We ran DFT (r2SCAN) on CaZn2IrO6 [C2/c] and found that its energy above hull is 56 meV/atom, its cohesive energy is 4.51 eV/atom, its density is 6.23 g/cm³ and its formation energy with spin-orbit coupling is -1.595 eV/atom.

We ran r²SCAN+rVV10 on K4YNp3S8 [R-3m] and found that its energy above hull is 0.0 meV/atom, its cohesive energy is 4.97 eV/atom, its density is 4.72 g/cm³ and its formation energy with spin-orbit coupling is -1.970 eV/atom.

We ran DFT (r2SCAN) on SrCd(SeO3)2 [P21/c] and found that its energy above hull is 0.0 meV/atom, its cohesive energy is 4.08 eV/atom and its density is 4.59 g/cm³.

We ran r²SCAN+U on Cu3Mg3(AsO4)4 [P21/c] and found that its energy above hull is 11 meV/atom and its density is 4.36 g/cm³.